Computed values

Calculations on RbLaHgS₃ (Cmcm, #63) with r2SCAN+rVV10 yield a unit cell volume (24 atoms) of 686.2 Å³.
Calculations on MgOsO3 (R-3) with PBE yield a volume of the unit cell (hexagonal axes) of 321.0 Å³ and a number of atoms in the cell of 30.
With PET-OMat-S (machine-learned potential), we obtain for Mn₃Sn (P6₃/mmc, #194) a unit-cell volume of 112.2 Å³ and a number of atoms in the cell of 8.
Calculations on LiN (Immm) with r²SCAN yield a unit cell volume of 72.00 Å³ and a number of atoms in the cell of 8.
Calculations on HfZr₂C₃ (I4/mmm, #139) with SevenNet-l3i5 (machine-learned potential) yield a unit cell volume of 155.7 Å³, a number of atoms in the cell of 12 and a volume per atom of 12.97 Å³.
Calculations on Sc₂Zr₄Ir₃Al (P4/mbm, #127) with r²SCAN yield a unit cell volume of 399.8 Å³ and a number of atoms in the cell of 20.
With PBE, we obtain for InGaSbAs (R3m, #160) a unit-cell volume (hexagonal axes, 12 atoms) of 360.8 Å³.
Calculations on strontium aluminum tantalate (Sr₂AlTaO₆) (R3̄, #148) with MACE-MPA-0+D3(BJ) (machine-learned potential) yield a unit cell volume (hexagonal axes, 30 atoms) of 357.0 Å³.
Calculations on HfZrO4 (P-4m2) with SevenNet-l3i5 (machine-learned potential) yield a unit-cell volume of 69.08 Å³, a number of atoms in the cell of 6 and a volume per atom of 11.51 Å³.
With r2SCAN+rVV10, we obtain for zinc-blende GeSi (F-43m) a unit cell volume of 169.3 Å³ and a number of formula units Z of 4.
With vdW-DF-C09, we obtain for chalcopyrite zinc tin nitride a unit cell volume of 219.0 Å³ and a number of formula units Z of 4.
Calculations on Ba₂YInSe₅ (Cmc2₁, #36) with revPBE yield a unit cell volume (36 atoms) of 1150 Å³.
Calculations on V5Pt (C2/m) with r2SCAN+SOC yield a cell volume V (Z = 2) of 161.1 Å³.
With LDA, we obtain for aluminium nitride (AlN) (P4₂/mnm, #136) a volume of the conventional unit cell (8 atoms) of 85.04 Å³.
With PBE, we obtain for PtInAl (F4̄3m, #216) a unit-cell volume of 241.4 Å³, a number of formula units Z of 4 and a volume per atom of 20.12 Å³.
Calculations on Ag3CdF7 (Cm) with r²SCAN yield a volume of the unit cell (Z = 2) of 318.1 Å³ and a volume per atom of 14.46 Å³.
With PBEsol, we obtain for SnGeSe4 (P21/c) a unit cell volume of 309.1 Å³, a number of formula units Z of 2 and a volume per atom of 25.76 Å³.
Calculations on NiAs-type zirconium monotelluride with r²SCAN yield a volume of the unit cell (4 atoms) of 96.44 Å³ and a volume per atom of 24.11 Å³.
With PBEsol, we obtain for Sc2Rh4ZnGa (P4/mmm) a volume of the conventional unit cell of 116.4 Å³ and a number of formula units Z of 1.
Calculations on stannite-type copper manganese tin selenide with PBEsol yield a unit-cell volume of 366.6 Å³ and a number of formula units Z of 2.
Calculations on YNi₃As₂ (C2/m, #12) with r²SCAN yield a unit cell volume (Z = 6) of 529.2 Å³.
With r²SCAN, we obtain for K₄SeTe (R3̄m, #166) a conventional cell volume (hexagonal axes) of 749.3 Å³, a number of formula units Z of 3 and a volume per atom of 41.63 Å³.
Calculations on Cu7Te (Fm-3m) with PET-MAD-S 1.6 (machine-learned potential) yield a cell volume V of 424.0 Å³ and a number of formula units Z of 4.
With r2SCAN+rVV10, we obtain for K2Cr2GeSe6 (C2/m) a cell volume of 548.0 Å³, a number of formula units Z of 2 and a volume per atom of 24.91 Å³.
Calculations on Ga5AlAs6 (P3m1) with PBE yield a volume of the unit cell (12 atoms) of 286.9 Å³.
Calculations on Sc₃AlIn₂N₆ (C2/m, #12) with LDA yield a cell volume V (Z = 2) of 263.3 Å³.
With r²SCAN, we obtain for Tl₃SeBr (Cmc2₁, #36) a unit cell volume (20 atoms) of 714.4 Å³ and a volume per atom of 35.72 Å³.
Calculations on MgScZr (I4mm, #107) with r²SCAN yield a unit cell volume (6 atoms) of 140.6 Å³.
With PBE, we obtain for Pd₂Ni₃ (I4/mmm, #139) a cell volume V (10 atoms) of 127.6 Å³.
With r²SCAN, we obtain for Gd₃SbO₇ (Cmcm, #63) a conventional cell volume (Z = 4) of 603.2 Å³.
Calculations on Al₅P₂As₂Sb (R3m, #160) with r²SCAN yield a volume of the conventional unit cell (hexagonal axes) of 693.4 Å³ and a number of formula units Z of 3.
With r²SCAN, we obtain for GeSi₂O₆ (P4₃2₁2, #96) a unit cell volume of 515.9 Å³ and a number of formula units Z of 4.